With r²SCAN, we obtain for NbGeO₄ [P4̄2₁m] (2/2 SL) a crystallographic density Dx of 5.958 g/cm³, a mean nearest-neighbour (NN) spacing of 1.934 Å, an a-axis lattice constant of 4.554 Å, a cell parameter along the c axis of 6.169 Å, a mean separation ⟨d⟩ between germanium and its 6 closest neighbors of 1.933 Å and a mean separation ⟨d⟩ between niobium and its 6 closest neighbors of 2.030 Å.
With r²SCAN, we obtain for NiTi₂C [Cmcm] a real permittivity ε′ at 633 nm of 7.1 and a dielectric loss factor ε″ at 633 nm wavelength of 24.
With r2SCAN shifted to the HSE06 gap, we obtain for K4ReO5 [I4] a refractive index n (λ → ∞) of 1.82, a high-frequency dielectric constant of 3.31, a real part of the complex refractive index at 589 nm of 2.13, a long-wavelength birefringence of 0.135, a double refraction for 589 nm light of 0.432 and a direct optical absorption onset E_onset at 1 μm⁻¹ of 2.17 eV.
Calculations on LaYInAl [P4mm] with r²SCAN yield an absorption cross section per unit volume of a small sphere in water from 400 to 700 nm of 15 μm²/μm³ and an absorption cross section per unit volume of a small sphere in water from 700 to 1350 nm of 3.6 μm²/μm³.
Calculations on Hᵢ in gittinsite (ZrCaSi₂O₇) with r2SCAN with HSE06 band edges (remark: further charges may be stable) yield an ε(+/-) − Ev of 4.55 eV and an Ec − ε(+/-) of 2.04 eV.
With r2SCAN+rVV10 with HSE06 band edges, we obtain for P-3m1 Ta2C(01-11) on R-3m AgScO2(0001) (remark: this method failed a lab check: a barrier's change between two metals on one substrate) a ΦBn of 2.86 eV and a ΦBp of 0.66 eV.
Calculations on Co₇Zr₄Si₆ [Im3̄m] with r²SCAN yield a d(log moment)/d(log volume) of 4.44 and a bulk modulus under hydrostatic loading of 189 GPa.
With r2SCAN+rVV10, we obtain for Bi₂Rb₃I₆Br₃(001) [P2₁/c] a surface ionization potential (IP) of 6.25 eV.
With HSE, we obtain for Cu₂Ni₆C [Fm3̄m] a V/N of 10.3 Å3/atom.
With r²SCAN, we obtain for AuPd₂Zr₂ [Cmcm] a V/N of 18.3 Å3/atom.
With DD-r2SCANH with spin-orbit coupling, we obtain for YHS [P-6m2] a calculated band gap of 2.91 eV.
Calculations on the N 1s core level of Ba2TaN3 [C2/c] with HSE yield a core-level-to-VBM binding energy difference of 393.77 eV.
With HSE, we obtain for Si vacancy in CaMg3SiN4 [I41/a] an ε(+/-) − Ev of 2.15 eV, an Ec − ε(+/-) of 1.56 eV, an ε(-/2-) − Ev of 2.19 eV, an Ec − ε(-/2-) of 1.52 eV, an ε(2-/3-) − Ev of 2.24 eV and an Ec − ε(2-/3-) of 1.46 eV.
Calculations on Zr3Si2 on Si(111), with segregated O with r²SCAN yield an interfacial energy of -0.69 J m⁻².
With r²SCAN, we obtain for Be2Al3BS8 [P-4] a calculated band gap of 3.14 eV.
With r²SCAN, we obtain for GaMgYGe₂ [P3m1] a Vzz at the Y nucleus of 0.51 ×10²¹ V/m², a quadrupole asymmetry parameter for yttrium of 0.00, a Vzz at the Mg nucleus of 0.25 ×10²¹ V/m², a quadrupole asymmetry parameter for magnesium of 0.00, a Mg quadrupolar coupling magnitude of 1.22 MHz and a highest NQR transition frequency for Mg of 0.365 MHz.